DFT results

Lu2O2S (space group P-3m1) (temperature: 300) was studied in r2SCAN, where its proportion of heat-carrying phonon scattering due to four-phonon interactions in an r2SCAN BTE calculation at 300 K equals 5 % and its Λ50 at 300 K (phonon BTE, r2SCAN) equals 54.0 nm. Within r2SCAN+rVV10, AcCl3 (space group P6_3/m) is found to have a proportion of heat-carrying phonon scattering due to four-phonon interactions in an r2SCAN BTE calculation at 300 K of 5 % and a lattice contribution to the thermal conductivity at 300 K, maximized over direction (Boltzmann equation, r2SCAN functional) of 3.91 W/mK. Within r2SCAN, Ag3KO2 (space group Ima2) (temperature: 300) is found to have a proportion of heat-carrying phonon scattering due to four-phonon interactions in an r2SCAN BTE calculation at 300 K of 22 % and a Λ50 at 300 K (phonon BTE, r2SCAN) of 5.7 nm. Within r2SCAN+rVV10, UCa3N4 (space group Cmmm) (temperature: 300) is found to have a proportion of heat-carrying phonon scattering due to four-phonon interactions in an r2SCAN BTE calculation at 300 K of 11 % and a Λ50 at 300 K (phonon BTE, r2SCAN) of 53.6 nm. Within r2SCAN, Cu2BeSiSe4 (space group I-4) (temperature: 300) is found to have a proportion of heat-carrying phonon scattering due to four-phonon interactions in an r2SCAN BTE calculation at 300 K of 12 % and a Λ50 at 300 K (phonon BTE, r2SCAN) of 148.6 nm. Na2HgTiO4 (space group P2/c) (temperature: 300) was studied in r2SCAN, where its proportion of heat-carrying phonon scattering due to four-phonon interactions in an r2SCAN BTE calculation at 300 K equals 7 % and its Λ50 at 300 K (phonon BTE, r2SCAN) equals 19.6 nm. AlZnRbP2 (space group Cccm) was studied in r2SCAN, where its proportion of heat-carrying phonon scattering due to four-phonon interactions in an r2SCAN BTE calculation at 300 K equals 15 %. arsenopyrite-type RhP2 was studied in r2SCAN, where its proportion of heat-carrying phonon scattering due to four-phonon interactions in an r2SCAN BTE calculation at 300 K equals 2 %.